Computed values

I4Cl [P1, no. 1]
functional: r2SCAN+rVV10
energy above the convex hull: 40 meV atom⁻¹
cohesive energy: 1.49 eV atom⁻¹
density: 4.44 g cm⁻³
DFT+SOC formation energy: -0.072 eV atom⁻¹

KAg2PuCl6 [R-3]
functional: r2SCAN+U
energy above the convex hull: 45 meV atom⁻¹
density: 4.04 g cm⁻³

yttrium gold oxide (YAuO3) [Pbcm, no. 57]
functional: DFT (r2SCAN)
energy above the convex hull: 0.0 meV atom⁻¹
cohesive energy: 5.29 eV atom⁻¹
density: 8.29 g cm⁻³
DFT+SOC formation energy: -2.099 eV atom⁻¹

C6H8CuN10O2 [P21/c]
functional: r2SCAN+rVV10
energy above the convex hull: 230 meV atom⁻¹
cohesive energy: 4.67 eV atom⁻¹
density: 2.13 g cm⁻³

zinc scandium indium telluride (ZnScInTe3) [Pnma, no. 62]
functional: r2SCAN+rVV10
energy above the convex hull: 57 meV atom⁻¹
cohesive energy: 3.47 eV atom⁻¹
density: 5.69 g cm⁻³
DFT+SOC formation energy: -0.785 eV atom⁻¹

V2O3F3 [P1]
functional: r2SCAN+U
energy above the convex hull: 16 meV atom⁻¹
density: 3.48 g cm⁻³

zinc technetium fluoride (ZnTcF6) [P-31c, no. 163]
functional: DFT (r2SCAN)
energy above the convex hull: 6 meV atom⁻¹
cohesive energy: 4.14 eV atom⁻¹
density: 4.59 g cm⁻³

PbFeGe3O7(OH)2·H2O [P21/m]
functional: r2SCAN+U
energy above the convex hull: 0.0 meV atom⁻¹
density: 5.31 g cm⁻³
DFT+SOC formation energy: -1.568 eV atom⁻¹

Li6Co2O7 [P-1]
functional: r2SCAN+U
energy above the convex hull: 47 meV atom⁻¹
density: 3.56 g cm⁻³

rubidium potassium titanium bromide (Rb2KTiBr6) [Pmmn, no. 59]
functional: r2SCAN+U+rVV10
energy above the convex hull: 38 meV atom⁻¹
density: 3.38 g cm⁻³

RbPBr3 [P-1, no. 2]
functional: r2SCAN+rVV10
energy above the convex hull: 60 meV atom⁻¹
cohesive energy: 2.72 eV atom⁻¹
density: 3.53 g cm⁻³

(H3O)Al(H5O2)F5·2H2O [Pc, no. 7]
functional: r2SCAN+rVV10
energy above the convex hull: 0.0 meV atom⁻¹
cohesive energy: 3.89 eV atom⁻¹
density: 1.96 g cm⁻³

Cm2O3 [P-3m1, no. 164]
functional: DFT (r2SCAN)
energy above the convex hull: 8 meV atom⁻¹
cohesive energy: 6.71 eV atom⁻¹
density: 12.03 g cm⁻³
net magnetic moment: 0.00 μB per formula unit
DFT+SOC formation energy: -3.468 eV atom⁻¹

Ra3Y2O5Cl2 [I4/mmm, no. 139]
functional: DFT (r2SCAN)
energy above the convex hull: 0.0 meV atom⁻¹
cohesive energy: 5.71 eV atom⁻¹
density: 6.57 g cm⁻³
DFT+SOC formation energy: -3.255 eV atom⁻¹

silver bismuth uranium sulfide (AgBi2US6) [R3, no. 146]
functional: r2SCAN+rVV10
energy above the convex hull: 48 meV atom⁻¹
cohesive energy: 4.02 eV atom⁻¹
density: 6.30 g cm⁻³
DFT+SOC formation energy: -0.691 eV atom⁻¹

Sc(NH3)Br3 [P-1, no. 2]
functional: r2SCAN+rVV10
energy above the convex hull: 0.0 meV atom⁻¹
cohesive energy: 3.79 eV atom⁻¹
density: 3.28 g cm⁻³

sodium thallium nickel chloride (NaTlNiCl6) [P-31c, no. 163]
functional: r2SCAN+U+rVV10
energy above the convex hull: 2 meV atom⁻¹
density: 3.87 g cm⁻³
DFT+SOC formation energy: -1.179 eV atom⁻¹

PbBi6O4(PO4)4 [P-1]
functional: DFT (r2SCAN)
energy above the convex hull: 0.0 meV atom⁻¹
cohesive energy: 4.75 eV atom⁻¹
density: 7.38 g cm⁻³
DFT+SOC formation energy: -1.836 eV atom⁻¹

TlAs3O8 [P-3]
functional: DFT (r2SCAN)
energy above the convex hull: 13 meV atom⁻¹
cohesive energy: 4.01 eV atom⁻¹
density: 5.26 g cm⁻³
DFT+SOC formation energy: -1.207 eV atom⁻¹

strontium magnesium hydride (SrMg2H6) [P4/mmm, no. 123]
functional: DFT (r2SCAN)
energy above the convex hull: 2 meV atom⁻¹
cohesive energy: 2.55 eV atom⁻¹
density: 2.07 g cm⁻³

Zn4AsNI2 [I-4, no. 82]
functional: DFT (r2SCAN)
energy above the convex hull: 14 meV atom⁻¹
cohesive energy: 2.37 eV atom⁻¹
density: 5.38 g cm⁻³
DFT+SOC formation energy: -0.358 eV atom⁻¹

cesium neptunium titanium sulfide (CsNpTiS4) [P-1, no. 2]
functional: r2SCAN+rVV10
energy above the convex hull: 30 meV atom⁻¹
cohesive energy: 5.06 eV atom⁻¹
density: 4.51 g cm⁻³
DFT+SOC formation energy: -1.762 eV atom⁻¹

MgV2O2F6 [C2, no. 5]
functional: r2SCAN+U
energy above the convex hull: 88 meV atom⁻¹
density: 3.24 g cm⁻³

KLa5S8 [I-4]
functional: DFT (r2SCAN)
energy above the convex hull: 4 meV atom⁻¹
cohesive energy: 5.58 eV atom⁻¹
density: 4.79 g cm⁻³

C14H18N4O2 [P-1]
functional: r2SCAN+rVV10
energy above the convex hull: 245 meV atom⁻¹
cohesive energy: 4.70 eV atom⁻¹
density: 1.39 g cm⁻³

orthorhombic Ca2Sn
functional: DFT (r2SCAN)
energy above the convex hull: 0.0 meV atom⁻¹
cohesive energy: 3.24 eV atom⁻¹
density: 3.45 g cm⁻³
DFT+SOC formation energy: -0.767 eV atom⁻¹
observed: density = 3.47 g/cm³ (single crystal, 273 K)

barium yttrium silver selenide (Ba2YAg5Se6) [C2/m, no. 12]
functional: r2SCAN+rVV10
energy above the convex hull: 0.0 meV atom⁻¹
cohesive energy: 4.10 eV atom⁻¹
density: 6.46 g cm⁻³

rubidium scandium plutonium telluride (Rb4Sc3PuTe8) [R-3m, no. 166]
functional: r2SCAN+rVV10
energy above the convex hull: 10 meV atom⁻¹
cohesive energy: 3.94 eV atom⁻¹
density: 5.18 g cm⁻³
DFT+SOC formation energy: -1.447 eV atom⁻¹

LiIn(CN2)2 [Pbcn]
functional: DFT (r2SCAN)
energy above the convex hull: 0.0 meV atom⁻¹
cohesive energy: 5.09 eV atom⁻¹
density: 3.54 g cm⁻³

TlSnBrF2 [P21/m, no. 11]
functional: r2SCAN+rVV10
energy above the convex hull: 33 meV atom⁻¹
cohesive energy: 3.63 eV atom⁻¹
density: 6.10 g cm⁻³
DFT+SOC formation energy: -1.775 eV atom⁻¹

rubidium lithium yttrium chloride (RbLiYCl5) [C2/c, no. 15]
functional: r2SCAN+rVV10
energy above the convex hull: 40 meV atom⁻¹
cohesive energy: 4.13 eV atom⁻¹
density: 2.55 g cm⁻³

potassium aluminum selenide (KAlSe2) [C2/c, no. 15]
functional: r2SCAN+rVV10
energy above the convex hull: 34 meV atom⁻¹
cohesive energy: 3.83 eV atom⁻¹
density: 3.20 g cm⁻³